First-principles data

Compound; Space group; Functional; Result
Mg2InSbO6; R3, No. 146; r²SCAN; unit cell volume (hexagonal axes, Z = 3) 336.3 Å³
KLiSeO4; Imm2, No. 44; HSE; unit cell volume (Z = 2) 260.1 Å³
Mg3CdTe4; P-43m; TM; "unit cell volume 267.4 Å³; number of atoms in the cell 8; volume per atom 33.42 Å³"
Ba4PtPd intermetallic; C2/m, No. 12; r²SCAN; unit cell volume (Z = 2) 556.4 Å³
CuB3SeS3; C2/m, No. 12; r²SCAN; unit cell volume (Z = 4) 480.0 Å³
MgLu3O; Pm-3m; HISS; "unit cell volume (Z = 1) 105.0 Å³; volume per atom 21.01 Å³"
Nb5Ge3; I4/mcm; PET-OMat-S (machine-learned potential); "unit cell volume 544.4 Å³; number of atoms in the cell 32"
RbOH; Cmc2_1, No. 36; r²SCAN; "unit cell volume 188.5 Å³; number of atoms in the cell 12; volume per atom 15.71 Å³"